DFT results

Crystal, Space group, Method, Remark, Result
Sn2Te3, R-3m, Boltzmann equation in r2SCAN+rVV10, "without scattering by electrons; metallic, and in good metals electrons carry most of the heat; the lattice part leaves out scattering by electrons, so may be too high", "ratio of κ_L in the most conductive direction to that in the least conductive at 300 K (Boltzmann transport, r²SCAN) 2.97; smallest principal value of the lattice thermal conductivity tensor at 300 K from the Boltzmann transport equation with r²SCAN 0.77 W/(m·K); average lattice thermal conductivity at 300 K (r2SCAN+rVV10) 1.8 W/(m·K)"
ordered PbHf0.25Ti0.75O3, I4mm, Boltzmann equation in r2SCAN, -, "ratio of κ_L in the most conductive direction to that in the least conductive at 300 K (Boltzmann transport, r²SCAN) 1.51; smallest principal value of the lattice thermal conductivity tensor at 300 K from the Boltzmann transport equation with r²SCAN 1.52 W/(m·K); average phonon broadening relative to mode frequency at 300 K from the BTE with the r2SCAN functional 5.30 %; isotropic average of the lattice thermal conductivity at 300 K at the r2SCAN level 2.04 W/(m·K)"
M-type GdTaO4, C2/c, Boltzmann equation in r2SCAN, without scattering by spins, "ratio of κ_L in the most conductive direction to that in the least conductive at 300 K (Boltzmann transport, r²SCAN) 1.46; smallest principal value of the lattice thermal conductivity tensor at 300 K from the Boltzmann transport equation with r²SCAN 4.36 W/(m·K); r2SCAN BTE lattice thermal conductivity at 300 K, averaged over x, y and z 5.49 W/(m·K); mean phonon thermal conductivity κ_ph at 300 K and 20 nm grain size calculated with the r2SCAN functional 2.81 W/(m·K)"